First-principles data

[r2SCAN+U] orthorhombic RuScFeO₅ (space group Cmc2₁, orthorhombic): total spin moment = 0.00 μB per formula unit
[HSE06 hybrid DFT] orthorhombic SnHfS₃ (space group Pnma, orthorhombic): magnetic moment = 0.00 μB/formula unit
[PBEsol+SOC] MnFe2Ga (space group Immm): magnetic moment = 5.82 μB per formula unit
[r2SCAN+rVV10] rhombohedral Nb₆Sr₇O₂₁ (space group R3̄, rhombohedral): magnetic moment per formula unit = 0.00 μB
[r2SCAN+rVV10] monoclinic GaSb₃O₆ (space group P2₁/c, monoclinic): net magnetic moment per f.u. = 0.00 μB
[r2SCAN meta-GGA] tetragonal W₄ThSrSi₄C₂ (space group P4/mmm, tetragonal): magnetic moment per formula unit = 0.00 μB
[r2SCAN+U+rVV10] rhombohedral Ni₂GeB₂O₆ (space group R3̄, rhombohedral): total spin moment = 0.00 μB/formula unit
[r2SCAN meta-GGA] tetragonal Y₄Te₄S (space group I4/m, tetragonal): total spin moment = 0.00 μB/formula unit
[r2SCAN+rVV10] Li2H4TeO6 (space group C2/c): magnetic moment = 0.00 μB per formula unit
[r2SCAN meta-GGA] orthorhombic SnIr₅NiScB (space group Imm2, orthorhombic): net magnetic moment per f.u. = 1.05 μB
[PBE0] triclinic Al₇InYLu₇O₂₄ (space group P1̄, triclinic): net magnetic moment = 0.00 μB per formula unit
[DFT (PBE)] cubic perovskite VSrO₃ (remark: doubtful): magnetic moment = 0.34 μB per formula unit
[r2SCAN+rVV10] Be3SiO (space group C2/c): total magnetic moment = 0.00 μB/formula unit
[r2SCAN meta-GGA] hexagonal Sr₃BN₃ (space group P6₃/m, hexagonal): total spin moment per formula unit = 0.00 μB
[HSE06 hybrid DFT] cubic InCe₃N (space group Pm3̄m, cubic) (remark: other calculations of this phase find no net moment): total spin moment = 3.21 μB/formula unit
[r2SCAN+rVV10] triclinic Mo₂HfO₅ (space group P1̄, triclinic): total magnetic moment = 0.00 μB per formula unit
[r2SCAN+U] cubic NpScRa₂O₆ (space group Fm3̄m, cubic): total spin moment = 0.00 μB per formula unit
[r2SCAN+rVV10] orthorhombic TlRbSe (space group Pnma, orthorhombic): total magnetic moment = 0.00 μB/formula unit
[HSE06+D3] triclinic Zr₃Po₃Cl₁₄ (space group P1, triclinic): total magnetic moment per formula unit = 0.00 μB
[r2SCAN meta-GGA] orthorhombic GaCe (space group Cmcm, orthorhombic) (remark: doubtful: the cell isn't fully relaxed): net magnetic moment per f.u. = 1.19 μB
[WC] HoPtBi (space group P42/mmc) (remark: another spin order may be lower): total magnetic moment per formula unit = 3.57 μB
[r2SCAN meta-GGA] Mg2RhAs (space group F-43m): total magnetic moment = 0.00 μB per formula unit
[r2SCAN meta-GGA] orthorhombic ZnMg₂P₂ (space group Ibca, orthorhombic): magnetic moment = 0.00 μB per formula unit
[r2SCAN+rVV10] cubic Sn₂Au₃Si₃P₆ (space group I4̄3m, cubic): total spin moment = 0.00 μB/formula unit